TiCo2Ni (space group I-4m2, #119) by SevenNet-0 (machine-learned potential) -> volume of the unit cell (8 atoms) 92.99 Å³, volume per atom 11.62 Å³
CaFe2Se4 (space group Fd-3m, #227) by MACE-MPA-0 (machine-learned potential) (remark: not the ground state) -> volume of the unit cell 1245 Å³, number of atoms in the cell 56
Pt2PdSb (space group P4/mmm, #123) by DFT (r2SCAN) -> volume of the unit cell (4 atoms) 66.00 Å³
WTiMo2Te8 (space group Pmm2) by rev-vdW-DF2 -> volume of the unit cell 306.5 Å³, number of atoms in the cell 12